When BaSr5O6 (space group No. 189) is calculated with DFT (PBEsol), the mean electron effective mass is 0.69 m_e.
We ran r²SCAN+rVV10 on Lu2CI2 (space group R-3m) and found that its mean electron effective mass is 0.48 m_e.
We ran r²SCAN+rVV10 on C3H8O6P2Zn (space group No. 14) and found that its mean electron effective mass is 0.82 m_e.
We ran DFT (r2SCAN) on Pb4S3Se (space group No. 139) and found that its mean electron effective mass is 0.18 m_e.